DFT results

formula & space group & theory & remark & result \\
\hline
CuAl$_{2}$NSe$_{2}$ & I$\bar{4}$m2 & DFT (PBEsol) & - & unit-cell volume (12 atoms) 203.0 Å³ \\
ZnCd$_{3}$Hg$_{2}$O$_{6}$ & Cm & r2SCAN meta-GGA & - & unit cell volume 343.3 Å³; number of atoms in the cell 24 \\
ZrVAg$_{2}$Ga$_{4}$ & P4mm & DFT (PBEsol) & - & volume of the unit cell (8 atoms) 130.5 Å³ \\
HgBr$_{2}$ (mercury(II) bromide) & I4/mmm & r2SCAN meta-GGA & - & conventional cell volume (Z = 2) 261.3 Å³ \\
AuBiF4 & I41/amd & r2SCAN+D4 & - & cell volume 369.6 Å³; number of atoms in the cell 24; volume per atom 15.40 Å³ \\
Co3Mn2CeP3 & Cmcm, No. 63 & DFT (PBE) & - & unit cell volume 471.2 Å³; number of formula units Z 4; volume per atom 13.09 Å³ \\
PdNbO$_{4}$ & Imm2 & r2SCAN meta-GGA & - & volume of the unit cell 351.8 Å³; number of atoms in the cell 24 \\
TaCoCu$_{2}$ & Pmmn & SevenNet-0 (machine-learned potential) & doubtful: it relaxed to a cell whose proportions differ from the given one's by over 8% & unit cell volume 101.9 Å³; number of formula units Z 2; volume per atom 12.73 Å³ \\
CsSb$_{2}$O$_{6}$ & Fd$\bar{3}$m & r2SCAN+rVV10 & - & unit cell volume 1099 Å³; number of formula units Z 8 \\
NiMnO$_{2}$(OH)$_{2}$ & C2/m & r2SCAN+rVV10 & - & unit cell volume 135.4 Å³; number of atoms in the cell 16 \\
LaYSc4 & Cmcm & r2SCAN meta-GGA & - & unit-cell volume (Z = 4) 673.2 Å³ \\
Ti$_{2}$Ru$_{2}$CN & Imm2 & r2SCAN meta-GGA & - & unit cell volume 141.8 Å³; number of formula units Z 2 \\
Be$_{2}$SiO$_{4}$ (beryllium silicate) & R$\bar{3}$ & r2SCAN meta-GGA & - & cell volume (hexagonal axes, Z = 18) 1109 Å³ \\
wurtzite-derived Zn$_{2}$PN$_{3}$ & - & MS2 & - & unit cell volume (Z = 4) 249.4 Å³; volume per atom 10.39 Å³ \\
Mn$_{5}$Hg$_{3}$S$_{8}$ & P3m1 & PET-OMat-S (machine-learned potential) & not the ground state & cell volume V 384.5 Å³; number of atoms in the cell 16; volume per atom 24.03 Å³ \\
GeTeS & P2$_{1}$/c & r2SCAN+D4 & - & volume of the conventional unit cell (12 atoms) 351.0 Å³ \\